Simulation summary

Formula; Space group; Case; Functional; Remark; Result; experiment
LaYGe; I4/mmm; -; DFT (r2SCAN); -; magnetic moment 0.32 μ_B/atom; -
YPSe3S; No. 2; p-type carriers; r²SCAN + SOC; -; "S at carrier concentration 1e+18 cm⁻³ and T = 900 K 758 uV/K; S at carrier concentration 1e+19 cm⁻³ and T = 900 K 560 uV/K; S at carrier concentration 1e+20 cm⁻³ and T = 900 K 363 uV/K; S at carrier concentration 1e+21 cm⁻³ and T = 900 K 176 uV/K"; -
Sr2CaSbO6; No. 12; -; hybrid DFT (HSE06); -; size of the largest magnetic moment inside any oxygen atomic sphere 0.26 μB; -
Ru2Ge; No. 62; -; hybrid DFT (HSE06); doubtful: it includes the strain energy of another functional's geometry; formation energy from the elements -0.20 eV/atom; -
BiZrO4; No. 65; -; DFT (r2SCAN); -; "elastic constant C44 88.0 GPa; elastic constant C55 64.8 GPa; elastic constant C66 25.0 GPa"; -
PtS2; No. 166; platinum monovacancy; hybrid DFT (HSE06); -; "charge-state transition level (0/+) referenced to the VBM 0.68 eV; charge-state transition level (0/+) under the CBM 1.08 eV; charge-state transition level (−/0) referenced to the VBM 1.10 eV; charge-state transition level (−/0) under the CBM 0.66 eV; charge-state transition level (2−/−) referenced to the VBM 1.55 eV; charge-state transition level (2−/−) under the CBM 0.21 eV"; -
Na2PtC2; No. 164; -; DFT (r2SCAN); -; "frequency ω of the strongest infrared-active mode 561 cm^-1; infrared intensity IIR of the strongest IR-active phonon 287 km/mol; combined IR intensity of all vibrational modes 730 km/mol; largest ωLO among the polar modes 568 cm^-1"; -
Ba3As2P; No. 189; -; r²SCAN+rVV10; -; bulk modulus B 39 GPa; -
AgInSe2; No. 166; manganese-for-silver substitution, 1-in-7 replacement; PET-OMat-S (machine-learned potential); -; substitution energy -0.47 eV; -
FeCo2Ga; P4/mmm; -; MS-PBEl; -; "mean density of states in a window of roughly ±0.2 eV centred on EF 0.299 states/eV per atom; Fermi-surface average of vF 4.838 10⁵ m/s; degree of spin polarisation around EF 48.93 %; largest on-site spin moment 2.800 μB"; -
Sc6Te2Se; No. 12; -; DFT (r2SCAN); -; bulk modulus B 74 GPa; -
MgP4O6Cl10; No. 2; -; hybrid DFT (HSE06); -; theoretical VBM–CBM gap 5.49 eV; -
NbIr; No. 123; -; vdW-DF2; -; "isotropic shear modulus 85.9 GPa; isotropic Young's modulus 227 GPa; ν (polycrystalline) 0.325; C11 360 GPa; C12 119 GPa; C13 157 GPa"; Young's modulus 268 GPa (L1_0)
Au3SeF; No. 194; -; r²SCAN+rVV10; -; "density 11.73 g/cc; formation energy with respect to competing phases 281 meV atom⁻¹; atomization energy per atom 3.21 eV/atom; DOS at EF 0.18 per eV per atom"; -
spinel ZnSc2O4; -; oxygen monovacancy; r²SCAN with HSE06 band edges; further charges may be stable; "number of unpaired electrons (q = +2) 0.00; number of unpaired electrons (q = +1) 1; number of unpaired electrons (q = 0) 0.00"; -
Li2AgInCl6; No. 146; -; DFT (r2SCAN); -; "unit-cell parameter a 6.497 angstrom; cell length c 17.87 angstrom; density 3.425 g/cc; mean nearest-neighbour (NN) spacing 2.527 angstrom"; -